First-principles data

Q: What does r2SCAN give for SrIrSn2Ge (space group I4mm)?
A: The Sr 4d partial density of states at the Fermi level per eV per Sr atom is 0.26, the Ir 5d partial density of states at the Fermi level per eV per Ir atom is 0.40, the Sn 5s partial density of states at the Fermi level per eV per Sn atom is 0.068, the Sn 5p partial density of states at the Fermi level per eV per Sn atom is 0.28, the Ge 4s partial density of states at the Fermi level per eV per Ge atom is 0.037 and the Ge 4p partial density of states at the Fermi level per eV per Ge atom is 0.40.

Task: estimate the r2SCAN result for V4Al2CN (space group P-3m1, #164).
Answer: calculated energy gap 0.0 eV

Task: estimate the r²SCAN with HSE06 band edges result for Br at the Se position (Br_Se) in ferroselite (iron diselenide).
Answer: no. of unpaired e⁻ (charge +1) 0.00, no. of unpaired e⁻ (charge 0) 1 and no. of unpaired e⁻ (charge -1) 0.00

Q: What does r2SCAN give for copper manganese chromium selenide (CuMnCrSe4) (space group Imma, #74) (remark: metallic, and in good metals electrons carry most of the heat)?
A: The Pugh ratio (K/G) is 2.51, the vl is 4.49 km/s, the shear sound velocity is 2.29 km/s, the average sound velocity is 2.57 km/s, the Debye temp. is 281 K and the minimum lattice contribution to the thermal conductivity is 0.68 W/(m K).